DFT results

Task: estimate the r²SCAN result for Sr3Ca3As4Sb2 (P-62m).
Answer: unit cell volume 371.1 Å³ and number of atoms in the cell 12

Q: What does PET-OMat-S (machine-learned potential) give for Co2PdGeSi2 (P4/mmm)?
A: The unit cell volume (6 atoms) is 76.26 Å³.

Q: What does PET-OMat-S (machine-learned potential) give for FeVSb2O8F2 (P-1)?
A: The volume of the unit cell (Z = 1) is 189.0 Å³.

Q: What does PET-OMat-S (machine-learned potential) give for TiMo2N3 (P-6m2)?
A: The unit cell volume is 119.8 Å³ and the number of formula units Z is 2.

Q: What does r²SCAN give for CuAmF6 (Fm-3m)?
A: The conventional cell volume is 566.7 Å³ and the number of atoms in the cell is 32.

Q: What does r2SCAN+U give for LiCu2F5 (Cmcm)?
A: The conventional cell volume is 382.1 Å³ and the number of atoms in the cell is 32.

Task: estimate the PET-MAD-S 1.6 (machine-learned potential) result for Rb2MgGeS4 (I-42m).
Answer: unit cell volume 417.0 Å³ and number of formula units Z 2

Q: What does DFT-LDA give for Ge3Si (P3m1)?
A: The unit cell volume is 174.3 Å³ and the number of formula units Z is 2.

Task: estimate the r²SCAN result for CaC6 (P6_3/mmc).
Answer: cell volume 144.6 Å³ and number of atoms in the cell 14

Q: What does GGA-PBEsol give for barium zinc tungstate (Ba2ZnWO6) (Fm-3m)?
A: The cell volume (Z = 4) is 529.3 Å³ and the volume per atom is 13.23 Å³.

Task: estimate the r²SCAN result for PbSn4STe4 (I4/mmm).
Answer: unit cell volume (Z = 2) 626.7 Å³

Task: estimate the GGA-PBEsol result for titanium monoxide (TiO) (P-6m2).
Answer: unit-cell volume (2 atoms) 18.82 Å³ and volume per atom 9.410 Å³

Task: estimate the r2SCAN+rVV10 result for CsRbFe2Te4 (Cm).
Answer: unit-cell volume 566.1 Å³ and number of atoms in the cell 16

Task: estimate the r²SCAN result for MoSn16Ge15Si31As (P1).
Answer: conventional cell volume (Z = 1) 1548 Å³

Task: estimate the GGA-PBEsol result for Ag2CdSiTe4 (I-42m).
Answer: volume of the conventional unit cell (Z = 2) 488.3 Å³

Task: estimate the HSE result for zincospiroffite (Zn2Te3O8).
Answer: cell volume V (52 atoms) 788.3 Å³ and volume per atom 15.16 Å³